Calculations on TaNb2C (Cmmm) with PET-OMat-S (machine-learned potential) yield an energy of formation of -0.3 eV per atom.
Calculations on α-WB (I4$_{1}$/amd) with r²SCAN+rVV10 yield an energy of formation of -0.4 eV per atom. When it is measured, the formation enthalpy is -71.1 kJ/mol (tetragonal, 298 K).
Calculations on monoclinic Sr$_{2}$In$_{2}$O$_{2}$Te$_{3}$ (C2/m) with DFT (PBEsol) yield an energy of formation of -1.4 eV per atom.
Calculations on trigonal Pt$_{2}$GaSe$_{3}$ (P$\bar{3}$m1) with r²SCAN+rVV10 yield an energy of formation of -0.5 eV per atom.
Calculations on rhombohedral TiSnTe$_{2}$ (R$\bar{3}$m) with r²SCAN+rVV10 yield an energy of formation of -0.5 eV per atom.
With r2SCAN meta-GGA, we obtain for benitoite-type KCaP$_{3}$O$_{9}$ an energy of formation of -2.6 eV per atom.
With DFT-LDA, we obtain for orthorhombic CaPdO$_{3}$ (Cmcm) (remark: doubtful: it includes the strain energy of another functional's geometry) an energy of formation of -1.9 eV per atom.
Calculations on tetragonal ZrCoNi$_{6}$ (P4/mmm) with HSE06 hybrid DFT yield an energy of formation of -0.2 eV per atom.